| Compound | Space group | Method | Result |
|---|---|---|---|
| CsCu2VS4 | P2221, #17 | r2SCAN+rVV10 | cell volume V 415.2 Å³; number of formula units Z 2; volume per atom 25.95 Å³ |
| GeB4O7 | P2/c | DFT (r2SCAN) | cell volume V 590.4 Å³; number of formula units Z 4 |
| V3Sn | Pm-3n, #223 | DFT (r2SCAN) | cell volume V 127.0 Å³; number of formula units Z 2 |
| Mn3S2Te | P63mc, #186 | DFT (r2SCAN) | cell volume V (12 atoms) 305.2 Å³; volume per atom 25.44 Å³ |